We ran HSE on YbSr₂AsCl₃ (space group P4/mmm) and found that its calculated direct gap E_g^dir is 2.06 eV, its calculated band gap including spin-orbit coupling is 1.68 eV and its calculated direct band gap with SOC is 1.68 eV.
We ran HSE on Na6InBr8 (space group Fm-3m) and found that its calculated direct gap E_g^dir is 1.00 eV.
When BeSiAsP (space group Cc) is calculated with HSE, the calculated direct gap E_g^dir is 1.71 eV.
We ran HSE on CuMg2GaSe4 (space group I-42m) and found that its calculated direct gap E_g^dir is 2.21 eV and its calculated band gap including spin-orbit coupling is 2.19 eV.
We ran r²SCAN+rVV10 on SnCu₂K₂Te₄ (space group Ibam) and found that its calculated direct gap E_g^dir is 0.53 eV.
When Ca2GaTaO6 (space group P21/c) is calculated with HSE, the calculated direct gap E_g^dir is 6.19 eV, the calculated band gap including spin-orbit coupling is 6.02 eV and the calculated direct band gap with SOC is 6.11 eV.
When MnTl₂Te₃O₁₂ (space group R3̄m) is calculated with HSE, the calculated direct gap E_g^dir is 3.10 eV and the calculated band gap including spin-orbit coupling is 3.10 eV.
When PuLiNa₂Cl₆ (space group R3) is calculated with r²SCAN+rVV10, the calculated direct gap E_g^dir is 1.14 eV and the calculated band gap including spin-orbit coupling is 0.98 eV.